DFT results

Sc3Pd12Al (space group P4/mmm) was studied in r²SCAN, where its unit cell volume (16 atoms) equals 246.4 Å³.
SrCu2GeSe4 (space group Ama2) was studied in r²SCAN+rVV10, where its unit cell volume equals 749.8 Å³, its number of atoms in the cell equals 32 and its volume per atom equals 23.43 Å³.
Within HSE, KRb3Cl4F4 (space group Amm2) is found to have a unit cell volume of 601.9 Å³ and a number of atoms in the cell of 24.
CaCe2PdPt2Pb3 (space group Amm2) was studied in r²SCAN, where its unit cell volume equals 431.5 Å³, its number of formula units Z equals 2 and its volume per atom equals 23.97 Å³.
CaLa2TiO6 (space group R-3) was studied in GGA-PBEsol, where its unit cell volume (hexagonal axes) equals 401.9 Å³ and its number of atoms in the cell equals 30.
ZrAg2 (space group I4/mmm) was studied in r²SCAN, where its unit cell volume equals 113.5 Å³ and its number of formula units Z equals 2.
HfTiV4 (space group F-43m) was studied in r²SCAN, where its unit cell volume equals 385.2 Å³ and its number of atoms in the cell equals 24.
Within GGA-PBEsol, L12 ZnPt3 (space group Pm-3m) is found to have a unit cell volume (4 atoms) of 58.21 Å³.
Within PET-OMAD-S (machine-learned potential), SbBPAs (space group R3m) is found to have a unit cell volume (hexagonal axes) of 248.6 Å³ and a number of formula units Z of 3.
Within GGA-PBE, Ge2SnN4 (space group R3m) is found to have a unit cell volume (hexagonal axes) of 479.5 Å³, a number of formula units Z of 6 and a volume per atom of 11.42 Å³.
Within GGA-PBEsol, CuAgZnSiSe2Te2 (space group C2) is found to have a unit cell volume of 396.5 Å³ and a number of atoms in the cell of 16.
C15 ScCo2 was studied in r²SCAN, where its unit cell volume equals 327.8 Å³ and its number of atoms in the cell equals 24.
Hf2ZrS2Se4 (space group P3m1) was studied in rVV10, where its unit cell volume equals 223.6 Å³, its number of atoms in the cell equals 9 and its volume per atom equals 24.84 Å³.
YAgTeS (space group Cmm2) was studied in r²SCAN, where its unit cell volume equals 407.0 Å³, its number of atoms in the cell equals 16 and its volume per atom equals 25.43 Å³.
Na6ZnSe4 (space group P6_3mc) was studied in PET-OMat-S (machine-learned potential), where its unit cell volume (22 atoms) equals 552.4 Å³.
InLiO (space group P4/mmm) was studied in GGA-PBE, where its unit cell volume equals 41.47 Å³, its number of atoms in the cell equals 3 and its volume per atom equals 13.82 Å³.
Within r²SCAN, RbCoH3 (space group Pm-3m) is found to have a unit cell volume of 53.75 Å³ and a number of atoms in the cell of 5.
Nb6C5H (space group C2/m) was studied in r²SCAN, where its unit cell volume equals 269.0 Å³, its number of atoms in the cell equals 24 and its volume per atom equals 11.21 Å³.
Within HSE, NaAlSiTe4 (space group I-4) is found to have a unit cell volume of 493.9 Å³ and a number of formula units Z of 2.
Within PET-MAD-S 1.6 (machine-learned potential), Co4Ru5 (space group I4/mmm) is found to have a unit cell volume of 216.2 Å³ and a number of atoms in the cell of 18.
Within r²SCAN, Zr2SnP (space group P63/mmc) is found to have a unit cell volume of 170.2 Å³ and a number of formula units Z of 2.
Within r²SCAN+rVV10, zinc germanium arsenide (space group R3m) is found to have a unit cell volume (hexagonal axes, 12 atoms) of 269.7 Å³.
HgZn2Te3 (space group C2) was studied in PET-OMat-S (machine-learned potential), where its unit cell volume equals 346.4 Å³ and its number of atoms in the cell equals 12.
Pr2CoC (space group Immm) was studied in r²SCAN, where its unit cell volume (8 atoms) equals 188.7 Å³.
RbTbS2 (space group R-3m) was studied in r²SCAN, where its unit cell volume (hexagonal axes, Z = 3) equals 331.1 Å³.
Within SevenNet-l3i5 (machine-learned potential), LaCoGe (space group I4_1md) is found to have a unit cell volume of 253.5 Å³, a number of atoms in the cell of 12 and a volume per atom of 21.13 Å³.
Cd2Zn3O5 (space group I-4m2) was studied in r²SCAN, where its unit cell volume equals 268.4 Å³ and its number of formula units Z equals 2.
anatase titanium dioxide (space group I4_1/amd) was studied in AM05, where its unit cell volume (Z = 4) equals 136.7 Å³.
C14H16N4O4Sn (space group P-1) was studied in r²SCAN+rVV10, where its unit cell volume equals 756.6 Å³ and its number of formula units Z equals 2.
NdCdAsO (space group P4/nmm) was studied in r²SCAN, where its unit cell volume (8 atoms) equals 161.2 Å³ and its volume per atom equals 20.15 Å³.
Within MACE-MPA-0 (machine-learned potential), TaRh2CuAl8 (space group Cmmm) is found to have a unit cell volume of 426.3 Å³ and a number of formula units Z of 2.
Within GGA-PBEsol, Nb4Fe2Ge (space group P6/mmm) is found to have a unit cell volume of 309.8 Å³, a number of atoms in the cell of 21 and a volume per atom of 14.75 Å³.